We ran PET-OMat-S (machine-learned potential) on GaAl<sub>2</sub>PAs<sub>2</sub> (space group Cm, No. 8) and found that its cell volume V is 271.8 Å³, its number of atoms in the cell is 12 and its volume per atom is 22.65 Å³. When intermetallic Sc<sub>2</sub>MgAg (space group P4/mmm, No. 123) is calculated with DFT-r2SCAN, the cell volume V is 84.56 Å³, the number of atoms in the cell is 4 and the volume per atom is 21.14 Å³. When BaSr3S4 (space group Pm-3m) is calculated with r2SCANh, the cell volume V is 233.1 Å³ and the number of atoms in the cell is 8. We ran DFT-r2SCAN on ZrNi6Zn6 (space group Immm) and found that its cell volume V is 331.2 Å³ and its number of atoms in the cell is 26. We ran r2SCAN+U+rVV10 on Y<sub>2</sub>V<sub>2</sub>Si<sub>3</sub>O<sub>12</sub> (space group C2/c, No. 15) and found that its cell volume V is 934.8 Å³ and its number of formula units Z is 4. We ran DFT-r2SCAN on TiO2-II (space group Pbcn) and found that its cell volume V is 123.2 Å³ and its number of atoms in the cell is 12. We ran DFT-r2SCAN on BeBCN<sub>3</sub> (space group P2<sub>1</sub>, No. 4) and found that its cell volume V is 94.44 Å³ and its number of formula units Z is 2. When ordered SrMg<sub>0.5</sub>Zn<sub>0.5</sub> (space group R3m, No. 160) is calculated with DFT-r2SCAN, the cell volume V (hexagonal axes, 12 atoms) is 464.3 Å³. We ran DFT-PBEsol on CaHOF (space group Pmn21) and found that its cell volume V is 95.36 Å³ and its number of atoms in the cell is 8. When SnMo2O7 (space group P2/c) is calculated with r2SCAN+rVV10, the cell volume V is 258.2 Å³ and the number of atoms in the cell is 20. We ran DFT-r2SCAN on BaCe<sub>2</sub>EuO<sub>6</sub> (barium cerium europium oxide) (space group Pmc2<sub>1</sub>, No. 26) and found that its cell volume V is 327.6 Å³ and its number of formula units Z is 2. When Li<sub>8</sub>S<sub>3</sub>O (space group Pm-3m, No. 221) is calculated with MACE-MPA-0 (machine-learned potential), the cell volume V (Z = 1) is 163.8 Å³. When CB<sub>4</sub>Cl<sub>6</sub>O (space group R3m, No. 160) is calculated with r2SCAN+D3(BJ), the cell volume V (hexagonal axes, 36 atoms) is 767.3 Å³. When ScNiNO (space group Pmmm, No. 47) is calculated with DFT-PBEsol, the cell volume V (4 atoms) is 39.87 Å³. We ran optB88-vdW on RuPtP (ruthenium platinum phosphide) (space group F-43m, No. 216) and found that its cell volume V (Z = 4) is 180.0 Å³. We ran PET-OMat-S (machine-learned potential) on intermetallic WRu (space group Pmma, No. 51) and found that its cell volume V is 60.05 Å³ and its number of atoms in the cell is 4. We ran r2SCAN+rVV10 on Fr<sub>4</sub>HgP<sub>2</sub> (francium mercury phosphide) (space group R-3m, No. 166) and found that its cell volume V (hexagonal axes, 21 atoms) is 958.4 Å³. When Ba2Ni5Ge4 (space group C2/m) is calculated with PET-OMAD-S (machine-learned potential), the cell volume V (Z = 2) is 408.5 Å³. When Al<sub>4</sub>NP<sub>2</sub>Sb (space group P3m1, No. 156) is calculated with DFT-r2SCAN, the cell volume V (Z = 1) is 157.6 Å³. When cubic Tl₂NaRhF₆ (space group Fm3̄m) is calculated with DFT-PBEsol, the cell volume V is 605.7 Å³ and the number of formula units Z is 4. When NdCuGe (neodymium copper germanide) (space group I4<sub>1</sub>md, No. 109) is calculated with DFT-r2SCAN, the cell volume V (Z = 4) is 250.8 Å³. When Sr<sub>2</sub>MnGe<sub>3</sub> (strontium manganese germanide) (space group Pnnm, No. 58) is calculated with DFT-PBE, the cell volume V (24 atoms) is 589.2 Å³ and the volume per atom is 24.55 Å³. We ran DFT-r2SCAN on NiPt<sub>3</sub>As<sub>8</sub> (nickel platinum arsenide) (space group R-3, No. 148) and found that its cell volume V (hexagonal axes, Z = 3) is 632.6 Å³ and its volume per atom is 17.57 Å³. We ran DFT-r2SCAN on Hg<sub>2</sub>As<sub>3</sub>P (space group P2<sub>1</sub>, No. 4) and found that its cell volume V is 632.6 Å³ and its number of formula units Z is 4. We ran DFT-r2SCAN on Sc<sub>8</sub>C<sub>3</sub>O<sub>6</sub> (space group P-31m, No. 162) and found that its cell volume V (17 atoms) is 209.6 Å³ and its volume per atom is 12.33 Å³. We ran DFT-r2SCAN on RbNa(NO3)2 (space group R3m) and found that its cell volume V (hexagonal axes) is 449.7 Å³ and its number of formula units Z is 3. We ran r2SCAN+rVV10 on monoclinic PdTiSe₂ (space group C2/m) and found that its cell volume V (Z = 4) is 346.9 Å³. We ran DFT-PBEsol on intermetallic Cr<sub>3</sub>Rh<sub>13</sub> (space group Amm2, No. 38) and found that its cell volume V (Z = 2) is 421.3 Å³ and its volume per atom is 13.17 Å³. When intermetallic Ta<sub>2</sub>PdNi<sub>3</sub>Al<sub>2</sub> (space group P3m1, No. 156) is calculated with EAM (force field), the cell volume V is 121.5 Å³ and the number of formula units Z is 1. We ran revPBE on CsGeB3O7 (space group Pna21) and found that its cell volume V (48 atoms) is 750.7 Å³. We ran DFT-PBEsol on Na11Pt2Au7 (space group Cm) and found that its cell volume V is 825.2 Å³, its number of formula units Z is 2 and its volume per atom is 20.63 Å³. When K<sub>3</sub>Bi<sub>3</sub>TeS<sub>2</sub>Se<sub>3</sub> (space group Cm, No. 8) is calculated with DFT-PBEsol, the cell volume V (24 atoms) is 712.2 Å³.